{"compound": "AuPt", "space_group": "Pmmn", "method": "optB88-vdW", "DOS within ~0.2 eV of EF [states/eV per atom]": 1.020, "Fermi-surface average of vF [10⁵ m/s]": 3.422}
{"compound": "NdIr2Ge2", "space_group": "P4/nmm", "system": "(100) surface, 4.2 Å film", "method": "PBEsol", "DOS within ~0.2 eV of EF [states/eV per atom]": 1.233, "near-EF spin polarization [%]": 60.67, "highest spin magnetic moment among all atomic sites [μ_B]": 3.065}
{"compound": "intermetallic NbNiCuIn", "space_group": "F-43m", "system": "cell parameters taken from HfNiCuIn", "method": "LDA", "DOS within ~0.2 eV of EF [states/eV per atom]": 0.573, "Fermi-surface average of vF [10⁵ m/s]": 3.614, "highest spin magnetic moment among all atomic sites [μ_B]": 0.000}
{"compound": "intermetallic ScGa2Al2", "space_group": "I4/mmm", "method": "LDA", "DOS within ~0.2 eV of EF [states/eV per atom]": 0.474}
{"compound": "tetragonal MoO2", "system": "sheared by +1.2% between the [110] and [001] axes", "method": "r2SCAN", "DOS within ~0.2 eV of EF [states/eV per atom]": 0.208, "near-EF spin polarization [%]": 100, "highest spin magnetic moment among all atomic sites [μ_B]": 1.365, "energy relative to the unstrained structure [meV per atom]": 0.536, "shearing stress (τ) [GPa]": 1.255}
{"compound": "La3As2S", "space_group": "P-3m1", "method": "PBEsol", "DOS within ~0.2 eV of EF [states/eV per atom]": 0.331, "isotropic shear modulus μ (Hill approximation) [GPa]": 43.61, "VRH Young's modulus [GPa]": 109.9, "c11 [GPa]": 132.9, "c12 [GPa]": 41.39, "c13 [GPa]": 57.48}
{"compound": "intermetallic Ni3ZnAl2", "space_group": "P4/mmm", "method": "r2SCAN+rVV10", "DOS within ~0.2 eV of EF [states/eV per atom]": 0.462}
{"compound": "HfIr2B2", "space_group": "I4/mmm", "method": "BEEF-vdW", "DOS within ~0.2 eV of EF [states/eV per atom]": 0.254}
{"compound": "Fe2CoPb", "space_group": "F-43m", "method": "LDA", "DOS within ~0.2 eV of EF [states/eV per atom]": 0.905, "Fermi-surface average of vF [10⁵ m/s]": 2.961, "near-EF spin polarization [%]": -51.27, "highest spin magnetic moment among all atomic sites [μ_B]": 2.871}
{"compound": "Co2TlSe2", "space_group": "I4/mmm", "system": "(101) surface, 3.6 Å film", "method": "r2SCAN", "DOS within ~0.2 eV of EF [states/eV per atom]": 0.244}
{"compound": "intermetallic Cu8GaAl2", "space_group": "P-1", "system": "(100) surface, 10.6 Å thick film", "method": "HSE06", "DOS within ~0.2 eV of EF [states/eV per atom]": 0.265}
{"compound": "Ge2N2S", "space_group": "I4/mmm", "method": "WC", "DOS within ~0.2 eV of EF [states/eV per atom]": 0.408}